formula, symmetry, functional, net magnetization [μB per atom]
Hf1 Re1, "Fd-3m, no. 227", r2SCAN meta-GGA, 0.0
anti-Ruddlesden-Popper Ca4Sb2O, "I4/mmm, no. 139", BEEF-vdW, 0.0
B1 F5 Pb1, "P4/nmm, no. 129", r2SCAN meta-GGA, 0.0
Au2 Hg1 K3, "Cmcm, no. 63", r²SCAN+rVV10, 0.0
Ag2 Hg1 I2 S1, "Cmc2_1, no. 36", r²SCAN+D4, 0.0
Rb2Hg(SeO3)2, R-3m, r2SCAN meta-GGA, 0.0
Cd1 Li1 Mg1, "I4mm, no. 107", r2SCAN meta-GGA, 0.0
potassium stannate, "Cmc2_1, no. 36", r²SCAN+rVV10, 0.0